Calculations on orthorhombic Ag$_{5}$Co$_{6}$Nb [Cmmm, orthorhombic] with r2SCAN meta-GGA (remark: doubtful) yield a conventional cell volume of 347.0 Å³, a number of atoms in the cell of 24 and a volume per atom of 14.46 Å³.

Calculations on tetragonal AsLaRh [I4$_{1}$md, tetragonal] with r2SCAN meta-GGA yield a conventional cell volume of 264.2 Å³ and a number of formula units Z of 4.

With DFT (PBE), we obtain for rhombohedral MoTi [R$\bar{3}$m, rhombohedral] a conventional cell volume (hexagonal axes) of 97.73 Å³ and a number of formula units Z of 3.

Calculations on rocksalt GeTe with r2SCAN+rVV10 yield a conventional cell volume of 209.6 Å³, a number of formula units Z of 4 and a volume per atom of 26.20 Å³.

With r2SCAN+rVV10, we obtain for tetragonal AlIn$_{2}$Zr$_{3}$ [P4/mmm, tetragonal] a conventional cell volume of 125.0 Å³ and a number of atoms in the cell of 6.

Calculations on tetragonal BGa$_{4}$P$_{5}$ [I$\bar{4}$m2, tetragonal] with LAK yield a conventional cell volume (Z = 2) of 380.7 Å³.

Calculations on La2GaGe [Amm2] with r2SCAN meta-GGA yield a conventional cell volume (Z = 2) of 220.7 Å³ and a volume per atom of 27.59 Å³.

With HSE06 hybrid DFT, we obtain for tetragonal AlInMg$_{6}$ [P4/mmm, tetragonal] a conventional cell volume of 173.5 Å³ and a number of atoms in the cell of 8.

With rev-vdW-DF2, we obtain for tetragonal AlRhRuTa [P4mm, tetragonal] a conventional cell volume (Z = 1) of 58.40 Å³.

Calculations on tetragonal Al$_{2}$As$_{3}$B [I$\bar{4}$m2, tetragonal] with r2SCAN meta-GGA yield a conventional cell volume (Z = 2) of 236.5 Å³ and a volume per atom of 19.71 Å³.

Calculations on MgYAu2Zn2 [P-3m1] with HSE06 hybrid DFT yield a conventional cell volume of 115.4 Å³, a number of formula units Z of 1 and a volume per atom of 19.23 Å³.

Calculations on HfCu2Al [P4mm] with PET-OMat-S (machine-learned potential) yield a conventional cell volume of 60.29 Å³ and a number of formula units Z of 1.